We ran r²SCAN+rVV10 on AlAgSeS (space group Pna2₁) and found that its volume of the unit cell is 360.8 Å³ and its number of formula units Z is 4.
We ran r²SCAN+rVV10 on CaSiP₂ (space group Fdd2) and found that its conventional cell volume (32 atoms) is 690.9 Å³.
We ran PBEsol on Al₂ScBP₄ (space group Imm2) and found that its volume of the unit cell is 298.8 Å³ and its number of atoms in the cell is 16.
We ran r²SCAN+rVV10 on Sc3SnB (space group Pm-3m) and found that its volume of the unit cell (5 atoms) is 99.55 Å³.